At the DFT-r2SCAN level, tetragonal Ti4CuZn3 (P4/mmm, tetragonal) shows a mean interband ε2 from 800 to 2500 nm of 24.